Simulation summary

With r2SCAN+rVV10, we obtain for Tl3Ce3FeSe8 [R-3m] a cell volume per atom of 30.6 Å3/atom.

With r2SCAN shifted to the HSE06 gap + spin-orbit coupling, we obtain for PH4At [P4/nmm] a n(E ⊥ c) at 589 nm of 2.35 and a refractive index n in the crystallographic c direction at λ = 589 nm of 2.40.

With hybrid DFT (HSE06), we obtain for K2Sc2P2O [I4/mmm] a calculated lowest direct bandgap of 0.74 eV, a calculated band gap with SOC of 0.62 eV and a calculated smallest direct gap including spin–orbit coupling (SOC) of 0.74 eV.

With WC, we obtain for Cu4AlGa2BS8 [C2] a calculated Eg of 1.35 eV.

With DFT (r2SCAN), we obtain for the (110) facet of Fe5Sn2B [I4/mcm] a surface formation energy of 0.75 J/m2.

Calculations on Li2Ti3NbO8 [P4_332] with OFR2 (remark: doubtful: it includes the strain energy of another functional's geometry) yield an E_f of -2.82 eV/atom.

Calculations on the (100) facet of MnCoZn2 [I4/mmm] (7.3 Å film) with DFT (r2SCAN) yield a mean nearest-neighbour distance of 2.548 Å, a distance between the top and bottom atomic planes of the slab of 5.595 Å and a closest atom–atom distance of 2.537 Å.

With DFT (r2SCAN), we obtain for Sr6TaSe8 [Fm-3m] an E_f of -1.98 eV/atom.